At the PBEsol, for one domain at 0 K level, AlO(OH) [R3m] shows a size of the longitudinal piezoelectric coefficient d along c of 18.8 pC/N.